Computed values

Within Slack's formula on r2SCAN+rVV10's elastic constants, Cu$_2$CdSnTe$_2$Se$_2$ (space group C2) is found to have a lattice thermal conductivity at 300 K by Slack's formula of 1.5 W/(m K).
Within r2SCAN+U and HSE06, SrSnVO$_5$ (space group C2/c) is found to have a highest polar longitudinal frequency of 841 cm-1.
Y2NiGe3 (space group P6/mmm) was studied in r²SCAN, where its formation energy equals -0.8 eV/atom.
L12 Mn$_3$Ir was studied in OFR2, where its formation energy equals -0.2 eV/atom.
TaRhNi$_4$ (space group F-43m) was studied in v2-sregTM, where its density of states within about 0.4 eV of the Fermi level equals 1.083 states/eV per atom.
YInSnBr$_6$ (space group P312) was studied in r2SCAN+rVV10, where its energy above hull equals 37 meV/atom, its cohesive energy equals 3.51 eV/atom, its density equals 4.10 g/cm³ and its formation energy with spin-orbit coupling equals -1.351 eV/atom.
Within AM05, Fe$_3$PtNi$_2$ (space group Cmmm) (under +3.6% shear between [001] and [100]) is found to have a net magnetic moment of 1.6 μB/atom.
Rb$_2$UO$_2$Cl$_4$ (space group C2/m) was studied in r2SCAN+rVV10, where its field gradient Vzz (Rb) equals 1.82 ×10²¹ V/m², its field gradient's asymmetry (Rb) equals 0.64, its quadrupole coupling size (Rb) equals 5.88 MHz, its highest NQR line (Rb) equals 3.13 MHz, its field gradient Vzz (U) equals 72.2 ×10²¹ V/m² and its field gradient's asymmetry (U) equals 0.16.
Within r2SCAN+rVV10, amorphous In71Ga19Si10 oxide (remark: a learned potential made the glass; this method failed its lab check; its conductivities tend to be low) is found to have a Allen-Feldman thermal conductivity (600 K) of 0.822 W/(m K).
Sr$_3$Pd$_2$Bi$_3$ (space group Cmcm) was studied in r2SCAN+rVV10, where its bulk modulus equals 53 GPa.
K$_2$TiH$_6$ (space group P-62m) was studied in PBEsol, where its static dielectric constant equals 9.
Ho$_7$PtI$_{12}$ (space group R-3) was studied in HSE06 (remark: 4f levels left out), where its calculated band gap equals 0.5 eV.
Within r2SCAN+SOC, Li$_4$ZnSe$_3$ (space group Cc) is found to have a valence split off energy of 0.34 eV, a valence spin splitting of 0.00 meV, a valence spin splitting coefficient α of 0.18 eV Å, a conduction spin splitting of 0.00 meV and a conduction spin splitting coefficient α of 0.06 eV Å.
Within PBEsol, La2B3C (space group Imm2) is found to have a lowest optical phonon at the zone centre (negative if imaginary) of 98.26 cm⁻¹.
AgSc$_2$AsSe$_2$ (space group I-4m2) (cell parameters taken from AgIn$_2$AsSe$_2$) was studied in r²SCAN, where its elastic constant C33 equals 58.60 GPa, its elastic constant C44 equals 10.51 GPa, its Poisson's ratio (Hill average) equals 0.416, its longitudinal speed of sound in a polycrystal equals 3.851 km/s, its transverse speed of sound in a polycrystal equals 1.460 km/s and its elastic Debye temperature equals 162.0 K.
Within r²SCAN, Ta$_4$Rh$_5$As$_5$ (space group I-4) is found to have an electrons per atom (filled shells, Ta 5d) of 3.8, a band centre from the valence band top (filled shells, Ta 5d) of -2.54 eV, an electrons per atom (filled shells, Rh 4d) of 8.3, a band centre from the valence band top (filled shells, Rh 4d) of -3.10 eV, an electrons per atom (filled shells, As 4s) of 1.6 and a band centre from the valence band top (filled shells, As 4s) of -11.34 eV.
Within r2SCAN+rVV10, glassy AsTeSe (atomic ratio As:Te:Se = 26:40:34) (remark: a learned potential made the glass; its conductivities tend to be high) is found to have a Cahill-Pohl minimum thermal conductivity at 300 K of 0.24 W/(m K), a Cahill-Pohl minimum thermal conductivity at high temperature of 0.24 W/(m K), a longitudinal speed of sound of 2.14 km/s and a transverse speed of sound of 1.13 km/s.
Within r²SCAN, TiVPt$_{14}$ (space group P4/mmm) is found to have a states at Fermi level with spin-orbit coupling of 1.07 per eV per atom and a cohesive energy with spin-orbit coupling of 5.46 eV/atom.
Within r2SCAN+rVV10, ordered Sr$_{0.75}$Ca$_{0.25}$Br$_2$ (space group I4/mmm) (+3% [001] uniaxial strain) is found to have an energy relative to the unstrained cell of 5.609 meV/atom and a uniaxial stress, positive in tension of 1.823 GPa.
Within r²SCAN, a (105) slab of Ta$_2$Sn (space group I4/mmm) is found to have a work function of 4.4 eV.
Within PBEsol, MgSiO3 (space group Pm-3m) is found to have a calculated band gap of 2.5 eV. In the lab, MgSiO3 (enstatite, Pbca) shows a band gap of 8.8 eV (300 K, normal-incidence specular reflectance).
Within r²SCAN, RaCuTe$_2$O$_7$ (space group Ama2) is found to have a volume of 15 Å³/atom.
Sr$_2$Ti$_7$O$_{16}$ (space group R-3) was studied in r²SCAN, where its energy above hull equals 69 meV/atom, its cohesive energy equals 6.58 eV/atom and its density equals 4.74 g/cm³.
HfPb$_2$GeO$_8$ (space group Pmmm) was studied in r²SCAN, where its mean electron effective mass equals 0.18 m_e.
Within PBEsol, a strontium-for-ytterbium substitution in C14 YbOs$_2$ (substitution level 1/12) is found to have a density of states within about 0.4 eV of the Fermi level of 2.797 states/eV per atom.
Within r²SCAN, Sc$_2$FeAu (space group P4/mmm) is found to have a magnetisation of 0.17 T and a spin polarisation at Fermi level of -33 %.
Within r²SCAN, Ag$_3$Au$_2$Zn$_3$ (space group Pmmm) is found to have an absorption of a small sphere in water (400 to 700 nm) of 20 μm²/μm³ and an absorption of a small sphere in water (700 to 1350 nm) of 1.1 μm²/μm³.
ZnIn2Te4 (space group I-4) was studied in ensemble Monte Carlo (on r2SCAN's valleys corrected by HSE06), where its drift velocity of electrons at 100 kV/cm equals 0.47 10⁷ cm/s.
Within HSE06, Si on La's site next to Sr on La's site in hexagonal La2O3 (space group P-3m1) (remark: the host may rearrange around Si_La–Sr_La(+2)) is found to have a net spin moment (charge +2) of 2 μB.
Within r2SCAN+rVV10, C$_{15}$H$_{14}$INO (space group P2$_1$) is found to have an electrons per atom (filled shells, C 2p) of 2.8, a band centre from the valence band top (filled shells, C 2p) of -5.42 eV, an electrons per atom (filled shells, H 1s) of 0.7, a band centre from the valence band top (filled shells, H 1s) of -5.94 eV, an electrons per atom (filled shells, O 2p) of 4.2 and a band centre from the valence band top (filled shells, O 2p) of -4.91 eV.
SrYAuTe$_3$ (space group P2$_1$/m) was studied in HSE06+SOC, where its undoped conductivity over relaxation time (best conducting, 600 K) equals 0.0025 ×10¹⁸ per Ω m s, its undoped conductivity over relaxation time (best conducting, 900 K) equals 0.059 ×10¹⁸ per Ω m s, its undoped conductivity over relaxation time (second, 600 K) equals 0.0016 ×10¹⁸ per Ω m s, its undoped conductivity over relaxation time (second, 900 K) equals 0.039 ×10¹⁸ per Ω m s, its undoped conductivity over relaxation time (third, 600 K) equals 0.00048 ×10¹⁸ per Ω m s and its undoped conductivity over relaxation time (third, 900 K) equals 0.011 ×10¹⁸ per Ω m s.
Within PBEsol, La$_2$YBiTe$_2$ (space group Imm2) (-2.4% [001] uniaxial strain) is found to have a density of states within about 0.2 eV of the Fermi level of 0.550 states/eV per atom, an energy relative to the unstrained cell of 2.921 meV/atom and a uniaxial stress, positive in tension of -1.177 GPa.